First-principles data

Within DFT-LDA, Zn2STe [R3m] (ε_[0001] = -0.5%, uniaxial) is found to have a volume of 23 Å³/atom.

Within GGA-PBEsol, the Y-Ga compound YGa2 [P6/mmm] ((0001) plane strained biaxially by +3.6%, remaining dimensions unchanged) is found to have a nearest-neighbor distance averaged over all atoms of 2.728 Å, a minimum distance from Y to its nearest neighbors of 3.207 Å and a longest center-to-vertex distance in the Y coordination polyhedron of 3.207 Å.

Within GW (G0W0@HSE06), the cesium magnesium germanide Cs2MgGe4 [F-43m] (start: HSE06) is found to have a calculated bandgap energy of 2.0 eV.

Within HSEsol, the titanium iron iodide TiFeI6 [R3] (remark: doubtful) is found to have a highest spin magnetic moment among all atomic sites of 3.884 μ_B.

Sb(Ge) in a sheet of GeCrTe3 (1 of 6 replaced) was studied in GGA-PBE (remark: doubtful), where its ionization potential (IP) equals 4.9 eV.

the indium gallium aluminum oxide In2GaAlO6 [R3] ((0001)-plane biaxial strain: -1.6%) was studied in GGA-PBE, where its volume equals 11 Å³/atom.

Within r2SCAN+U, the copper iron chloride CuFeCl6 [R3] is found to have a net spin moment of 0.0 μB/atom.

Within r²SCAN, LaRh2Al3 [Cmcm] is found to have a heat of formation of -0.9 eV atom⁻¹.